DFT results

According to MACE-MPA-0 (machine-learned potential), β-cristobalite SiO2 in #122 has a volume of the unit cell (12 atoms) of 189.6 Å³.
According to r²SCAN, PtRuCa2O6 in #12 has a volume of the unit cell of 227.3 Å³ and a number of formula units Z of 2.
At the PBE+D3(BJ) level, WO2 in #194 shows a volume of the unit cell (Z = 2) of 69.18 Å³.
According to MS2, pyrite-type OsTe2 has a volume of the unit cell of 259.0 Å³, a number of atoms in the cell of 12 and a volume per atom of 21.58 Å³.
At the AFQMC level, galena (PbS) in Fm-3m shows a volume of the unit cell of 207.0 Å³ and a number of atoms in the cell of 8.
At the GFN1-xTB (tight binding) level, SiSn in #25 shows a volume of the unit cell of 211.6 Å³ and a number of formula units Z of 4.
At the r²SCAN level, Sc2MgAg in P4/mmm shows a volume of the unit cell (4 atoms) of 85.72 Å³.
At the PBEsol level, CdSr4S5 in #139 shows a volume of the unit cell (20 atoms) of 508.3 Å³.